Calculated properties

## ZrSi7C8 [P3m1, no. 156]
PET-OMAD-S (machine-learned potential) results
unit cell volume: 176.3 Å³
number of atoms in the cell: 16
volume per atom: 11.02 Å³

## MgRhTe [F-43m]
DFT-r2SCAN results
cell volume V (12 atoms): 240.4 Å³
volume per atom: 20.03 Å³

## Bi4PbSnZnBe [I-4, no. 82]
DFT-PBEsol results
unit cell volume: 523.6 Å³
number of atoms in the cell: 16

## Ni2MnPt6Fe3 [C2/m, no. 12]
DFT-r2SCAN results
remark: not the ground state
volume of the unit cell (24 atoms): 332.0 Å³

## Cu2CSe3 [P1, no. 1]
r2SCAN+rVV10 results
volume of the conventional unit cell: 1369 Å³
number of atoms in the cell: 72
volume per atom: 19.02 Å³

## Sn6CuNi5 [P-3m1, no. 164]
DFT-PBE results
cell volume V: 213.9 Å³
number of formula units Z: 1

## Sn2ClF3 [P213]
r2SCAN+rVV10 results
volume of the unit cell (24 atoms): 459.1 Å³
volume per atom: 19.13 Å³

## TlOCl [P4/nmm, no. 129]
optB86b-vdW results
cell volume V: 104.6 Å³
number of formula units Z: 2

## Rh2K2GeO6 [C2/m, no. 12]
DFT-r2SCAN results
cell volume (22 atoms): 289.7 Å³
volume per atom: 13.17 Å³

## Ni3PdGeSi3 [Pm, no. 6]
SevenNet-l3i5 (machine-learned potential) results
unit cell volume: 106.0 Å³
number of formula units Z: 1
volume per atom: 13.24 Å³

## RuLu2P [Amm2, no. 38]
DFT-PBEsol results
conventional cell volume: 151.1 Å³
number of atoms in the cell: 8
volume per atom: 18.88 Å³

## Nb2MgS4 [Pnnm, no. 58]
SOGGA results
unit cell volume (14 atoms): 243.5 Å³

## CsGeBiI6 [P-31c, no. 163]
MACE-MPA-0 (machine-learned potential) results
unit cell volume (Z = 2): 959.0 Å³
volume per atom: 53.28 Å³

## c-Zr3N4 [I-43d]
DFT-r2SCAN results
conventional cell volume (Z = 4): 311.1 Å³

## V3Mg2Ca3O12 [I41/acd, no. 142]
r2SCAN+U results
cell volume: 1918 Å³
number of formula units Z: 8

## CaCu5-type Ni5La [P6/mmm, no. 191]
DFT-r2SCAN results
volume of the conventional unit cell (Z = 1): 83.88 Å³